MN15-L run on B2AlP2As (I-4m2, #119) finished: hole effective mass (harmonic mean over directions) = 0.315 m0
r2SCAN meta-GGA run on ZnPt8 (I4/mmm, #139) finished: shortest Pt–Pt bond length = 2.72 Å, minimum platinum–zinc bond distance d_min = 2.74 Å
GGA-PBEsol run on W3Nb2V (P4/mmm, #123) finished: volume = 15.7 A^3/atom
r2SCAN with spin–orbit coupling run on Ga2Pt9V (P4/mmm, #123) finished: orbital contribution to the V magnetic moment with spins oriented along the c axis = 0.060 μB, orbital contribution to the V magnetic moment with spins oriented along the a axis = 0.052 μB
r2SCAN+rVV10 run on glassy Zr–Hf–Y–O–N (15.9 at.% Zr, 12 at.% Hf, 7.4 at.% Y, 59.4 at.% O and 5.2 at.% N) (remark: a learned potential made the glass) finished: high-frequency relative permittivity (ε∞) = 4.64, static dielectric constant (electronic + ionic) = 23.1
r2SCAN+U run on NiCa2IO6 (P21/c, #14) finished: site-projected magnetic moment of Ni = 1.60 μB, site-projected magnetic moment of I = -0.08 μB
r2SCAN meta-GGA run on AlAu6Hf (C2/m, #12) finished: unscreened Drude plasma frequency ħω_p = 4.03 eV, lowest principal unscreened plasma frequency = 3.17 eV, plasmonic FOM (−Re ε/Im ε) at 633 nm = 0.35, opaque-surface solar absorptance α_sol = 37 %, luminous transmittance of a 10 nm thick film = 20 %, hyperbolic bandwidth = 0.00 eV
r2SCAN+rVV10 run on C17H18O5 (C2, #5) finished: density of states effective mass for electrons = 15 m0, effective density of states in the conduction band at 300 K = 1.5e+21 per cm³, energy difference between the first and second conduction bands = 0.00 eV, hole DOS effective mass = 18 m0, effective density of states in the valence band at 300 K = 1.9e+21 per cm³, valence-band separation Ev1 − Ev2 = 0.00 eV
r2SCAN+U+rVV10 run on VTlAsI6 (P312, #149) finished: energy offset ΔE to the next same-spin valence band = 0.01 eV
r2SCAN meta-GGA run on BaAgAl6 (P4/mmm) finished: Re εr at 633 nm wavelength = 7.0, Im(ε) at 633 nm = 26
r2SCAN meta-GGA run on Zn3PdMg4 (P4/mmm, #123) finished: n(Pd 4d) per atom summed over filled states = 9.7, occupied Pd 4d band centre relative to EF = -3.36 eV, n(Zn 3d) per atom summed over filled states = 10, occupied Zn 3d band centre relative to EF = -7.68 eV
HSE06 with spin–orbit coupling run on AgBaSeF (P4/nmm, #129), hole carriers finished: Seebeck coefficient at 300 K and a carrier concentration of 1e+18 cm⁻³ = 519 μV K⁻¹, Seebeck coefficient at 300 K and a carrier concentration of 1e+19 cm⁻³ = 322 μV K⁻¹, Seebeck coefficient at 300 K and a carrier concentration of 1e+20 cm⁻³ = 136 μV K⁻¹, Seebeck coefficient at 300 K and a carrier concentration of 1e+21 cm⁻³ = 51 μV K⁻¹